Formula & Space group & System & Functional & Remark & Result \\
\hline
Bi2MgO6 (magnesium bismuthate) & P42/mnm & V_Mg defect & HSE06 hybrid DFT & further charges may be stable & (+/2+) level relative to the valence band maximum 0.96 eV; (+/2+) level's depth below the conduction band minimum 0.07 eV \\
diamond cubic Si & Fd-3m & Au on Si's site next to Te on Si's site & r2SCAN meta-GGA & at or just beyond a band edge in HSE06 & (+/2+) level relative to the valence band maximum -0.12 eV \\
Cu2AgSbS4 & I-42m & W_Sb defect & HSE06 hybrid DFT & - & (0/+) level relative to the valence band maximum 0.71 eV; (0/+) level's depth below the conduction band minimum 0.00 eV \\
A-lanthanum oxide & - & Si_La-F_O pair & HSE06 hybrid DFT & - & (0/2+) level relative to the valence band maximum 4.55 eV; (0/2+) level's depth below the conduction band minimum 0.76 eV \\
zircon-type hafnium silicate & - & V_Si-Ti_Hf pair & r2SCAN meta-GGA & the host may rearrange around Ti_Hf–v_Si(+1); a lower state of Ti_Hf–v_Si(+1) may be missing; Ti_Hf–v_Si can rearrange into a lower defect & (−/+) level relative to the valence band maximum 1.42 eV \\
Ba2Si5N8 & Pmn21 & K on Ba's site, site 2a at 0 0.14 0.37 & DD-RSH-CAM & further charges may be stable & (−/0) level relative to the valence band maximum 1.18 eV; (−/0) level's depth below the conduction band minimum 3.73 eV \\
Pd3P2S8 (palladium thiophosphate) & P-3m1 & V_S defect, Wyckoff position 2d (1/3, 2/3, 0.6) & DD-RSH-CAM & - & (−/0) level relative to the valence band maximum 3.15 eV; (−/0) level's depth below the conduction band minimum 0.11 eV \\
yttrium magnesium aluminum selenide (YMgAlSe4) & Imma & Si_Al defect & HSE06 hybrid DFT & - & (0/+) level relative to the valence band maximum 1.37 eV; (0/+) level's depth below the conduction band minimum 0.02 eV \\
BaTb2S4 & Pnma & K on Ba's site & r2SCAN+rVV10 with HSE06 band edges & further charges may be stable; 4f levels left out & (−/+) level relative to the valence band maximum 0.21 eV; (−/+) level's depth below the conduction band minimum 2.37 eV \\
BiIn3S4 & Cc & interstitial In & r2SCAN+rVV10 with HSE06 band edges & - & (0/+) level relative to the valence band maximum 1.19 eV; (0/+) level's depth below the conduction band minimum 0.01 eV \\
Al3AgAs2Se2 & P-4m2 & Sr_Ag defect & HSE06 hybrid DFT & - & (0/+) level relative to the valence band maximum 2.03 eV; (0/+) level's depth below the conduction band minimum 0.03 eV \\
rubidium thorium molybdenum oxide (Rb4ThMo4O16) & C2/c & V_O defect, 8f lattice site located at 0.18, 0.29, 0.08 & DD-RSH-CAM & further charges may be stable & (+/2+) level relative to the valence band maximum 4.22 eV; (+/2+) level's depth below the conduction band minimum 3.03 eV \\
α-terbium(III) sulfide & - & S_i defect & r2SCAN with HSE06 band edges & further charges may be stable; 4f levels left out & (0/2+) level relative to the valence band maximum 0.69 eV; (0/2+) level's depth below the conduction band minimum 0.64 eV \\
CdAlAsSe & R3m & As vacancy & r2SCAN+rVV10 with HSE06 band edges & further charges may be stable & (2−/−) level relative to the valence band maximum 1.75 eV; (2−/−) level's depth below the conduction band minimum 0.26 eV \\
zinc tin selenide (Zn2SnSe4) & I-4 & Se_i defect & HSE06 hybrid DFT & further charges may be stable & (0/2+) level relative to the valence band maximum 0.58 eV; (0/2+) level's depth below the conduction band minimum 1.19 eV \\
cadmium beryllium selenide (CdBeSe2) & Pna21 & Se_i defect & HSE06 hybrid DFT & - & (+/2+) level relative to the valence band maximum 0.36 eV; (+/2+) level's depth below the conduction band minimum 2.45 eV; (0/+) level relative to the valence band maximum 0.47 eV; (0/+) level's depth below the conduction band minimum 2.34 eV; (2−/0) level relative to the valence band maximum 2.71 eV; (2−/0) level's depth below the conduction band minimum 0.10 eV \\
ScSb3Te6 & R-3m & N on Te's site, site 9e at 0.5 0 0 & HSE06 hybrid DFT & - & (−/0) level relative to the valence band maximum 0.00 eV; (−/0) level's depth below the conduction band minimum 1.02 eV \\
bixbyite yttrium oxide & - & Ge_Y defect & PBE0 & some electrons of Ge_Y(-2) may be the host's own; some electrons of Ge_Y(-3) may be the host's own & (3−/2−) level relative to the valence band maximum 5.68 eV \\
Ca2MgWO6 & P21/c & Ca on Mg's site & r2SCAN with HSE06 band edges & further charges may be stable & (0/+) level relative to the valence band maximum 1.08 eV; (0/+) level's depth below the conduction band minimum 3.77 eV \\
AlN (aluminum nitride) & - & Si_Al-O_N pair & HSE06 hybrid DFT & - & (0/2+) level relative to the valence band maximum 3.82 eV; (0/2+) level's depth below the conduction band minimum 1.78 eV; (−/0) level relative to the valence band maximum 5.57 eV; (−/0) level's depth below the conduction band minimum 0.03 eV \\
cadmium beryllium sulfide (Cd4BeS5) & I-4 & S_Cd defect & HSE06 hybrid DFT & further charges may be stable & (2−/0) level relative to the valence band maximum 2.05 eV; (2−/0) level's depth below the conduction band minimum 0.54 eV \\
BaSr2AlO4F & I4/mcm & Al vacancy & r2SCAN with HSE06 band edges & - & (2+/3+) level relative to the valence band maximum 0.41 eV; (2+/3+) level's depth below the conduction band minimum 5.71 eV; (+/2+) level relative to the valence band maximum 1.05 eV; (+/2+) level's depth below the conduction band minimum 5.07 eV; (0/+) level relative to the valence band maximum 1.37 eV; (0/+) level's depth below the conduction band minimum 4.75 eV \\
magnesium mercury zinc sulfide (Mg2HgZnS4) & I-42m & Mg_Zn defect & r2SCAN with HSE06 band edges & further charges may be stable & (0/2+) level relative to the valence band maximum 0.09 eV; (0/2+) level's depth below the conduction band minimum 2.70 eV \\
ZnTiF6 & R-3 & Al on Ti's site & HSE06 hybrid DFT & further charges may be stable & (−/0) level relative to the valence band maximum 1.20 eV; (−/0) level's depth below the conduction band minimum 5.34 eV \\